compound, symmetry, system, functional, result
LaAuO2, R-3m, +0.5% biaxial strain in the (0001) plane, DFT-HSE06, lowest optical-branch frequency at the BZ center (negative for an imaginary mode) 83.71 cm⁻¹
In₃AlAs₃Sb, Pmm2, -, DFT (LDA), lowest optical-branch frequency at the BZ center (negative for an imaginary mode) 40.49 cm⁻¹
RuRhAl, Cmcm, on the lattice of RuCoAl, MACE-MPA-0 (machine-learned potential), lowest optical-branch frequency at the BZ center (negative for an imaginary mode) -124.5 cm⁻¹
LaNi₂Ge, R3̄m, -, DFT-PBEsol, lowest optical-branch frequency at the BZ center (negative for an imaginary mode) 86.92 cm⁻¹; e-ph resistivity at 300 K (I ∥ ab) 16.01 μΩ·cm; 300 K lattice-scattering resistivity along c 56.21 μΩ·cm; electron-phonon coupling constant λ 0.407; average distance an electron travels between collisions at 300 K 5.690 nm
Pb₄Sb₂O, I4/mmm, -, DFT-r2SCAN, lowest optical-branch frequency at the BZ center (negative for an imaginary mode) -132.2 cm⁻¹
half-Heusler LiZnP, -, ε_biax = -2% in the (111) plane, DFT-PBEsol, lowest optical-branch frequency at the BZ center (negative for an imaginary mode) 237.6 cm⁻¹
Mg₃Zn₃S₂Te₄, P3m1, fixed Cd₃Zn₃S₂Te₄ cell, MACE-MPA-0 (machine-learned potential), lowest optical-branch frequency at the BZ center (negative for an imaginary mode) 27.62 cm⁻¹
MgCd₂Hg₂Se₅, I4̄m2, -1.2% strain applied along the [110] axis, DFT-HSE06, lowest optical-branch frequency at the BZ center (negative for an imaginary mode) 22.74 cm⁻¹
Sc₃As₂S, Immm, 20 GPa, HISS, lowest optical-branch frequency at the BZ center (negative for an imaginary mode) 121.9 cm⁻¹
LiInSSe, I2₁2₁2₁, +1.5% strain applied along the [100] axis, DFT-PBEsol, lowest optical-branch frequency at the BZ center (negative for an imaginary mode) 70.95 cm⁻¹; mean clamped-ion dielectric constant 5.619; long-wavelength index of refraction (isotropic average) 2.370
In₆NP₂As₃, P3m1, ε_biax = +1% in the (0001) plane, DFT-r2SCAN, lowest optical-branch frequency at the BZ center (negative for an imaginary mode) 29.57 cm⁻¹
CdMgS₂, Pmn2₁, "+2.4% strain along [001], no Poisson relaxation", DFT-r2SCAN, lowest optical-branch frequency at the BZ center (negative for an imaginary mode) 51.03 cm⁻¹; mean clamped-ion dielectric constant 4.516; long-wavelength index of refraction (isotropic average) 2.125